DFT results

NASICON-type AgHf$_2$(PO$_4$)$_3$ was studied in r2SCAN, where its mean atomic volume equals 14.2 Å³ per atom. monoclinic Ba$_2$AgNi$_3$F$_{12}$ (C2/m, monoclinic) was studied in r2SCAN+U, where its mean atomic volume equals 14.2 Å³ per atom. Within r2SCAN, monoclinic Ag$_2$HgSnS$_2$Te$_2$ (C2, monoclinic) is found to have a mean atomic volume of 28.9 Å³ per atom. tetragonal Ti$_5$MoAl$_2$ (I4/mmm, tetragonal) was studied in r2SCAN, where its mean atomic volume equals 16.4 Å³ per atom. Within r2SCAN, orthorhombic YMnIr (Imma, orthorhombic) is found to have a mean atomic volume of 18.0 Å³ per atom. La3NiGe3 (C2/m) was studied in r2SCAN, where its mean atomic volume equals 24.1 Å³ per atom. monoclinic ZnBe$_2$Cl$_6$ (C2/c, monoclinic) was studied in r2SCAN, where its mean atomic volume equals 22.8 Å³ per atom. cubic SrCa$_3$Ni (Pm$\bar{3}$m, cubic) was studied in r2SCAN, where its mean atomic volume equals 36.2 Å³ per atom. LaAuAl3Ga3 (P4mm) was studied in r2SCAN, where its mean atomic volume equals 19.7 Å³ per atom. Within r2SCAN, Zr3Cu4Sn4 (Immm) is found to have a mean atomic volume of 18.6 Å³ per atom. hexagonal Ca$_5$Mg (P$\bar{6}$m2, hexagonal) was studied in PET-OMAD-S (machine-learned potential), where its mean atomic volume equals 37.7 Å³ per atom. zinc-blende GeC (F-43m) was studied in PBEsol, where its mean atomic volume equals 11.9 Å³ per atom. trigonal Li$_4$Ag$_2$PoTe$_2$ (P$\bar{3}$m1, trigonal) was studied in r2SCAN+D4, where its mean atomic volume equals 24.3 Å³ per atom. rhombohedral IrAuF$_6$ (R$\bar{3}$, rhombohedral) was studied in LDA (remark: doubtful), where its mean atomic volume equals 12.6 Å³ per atom. Within HISS, monoclinic Ca$_4$Zn$_2$Ni$_3$Ru (Cm, monoclinic) is found to have a mean atomic volume of 19.4 Å³ per atom. Within r2SCAN, Rb2CuZnF6 (I4/mmm) is found to have a mean atomic volume of 14.2 Å³ per atom. Rh4AsP (R-3m) was studied in r2SCAN, where its mean atomic volume equals 14.6 Å³ per atom. Within PBEsol, tetragonal Hf$_4$NbN$_4$ (I4/m, tetragonal) (P = 20 GPa) is found to have a mean atomic volume of 11.5 Å³ per atom. tetragonal YCoAl$_5$ (P4/mmm, tetragonal) was studied in HSE06, where its mean atomic volume equals 17.0 Å³ per atom. A random solid solution of Hf$_{0.119}$Sn$_{0.881}$O$_2$ (P4$_2$/mnm, tetragonal) was studied in r2SCAN, where its mean atomic volume equals 12.2 Å³ per atom. Within r2SCAN, rhombohedral BeAlBON$_2$ (R3m, rhombohedral) is found to have a mean atomic volume of 7.1 Å³ per atom. Within PET-OMAD-S (machine-learned potential), orthorhombic MgGa$_2$GeN$_4$ (Pmm2, orthorhombic) is found to have a mean atomic volume of 11.7 Å³ per atom. monoclinic AgCdInS$_3$ (Cm, monoclinic) was studied in r2SCAN+rVV10, where its mean atomic volume equals 24.5 Å³ per atom. hexagonal Hf$_4$ZnC$_2$Bi (P$\bar{6}$m2, hexagonal) was studied in r2SCAN, where its mean atomic volume equals 17.2 Å³ per atom.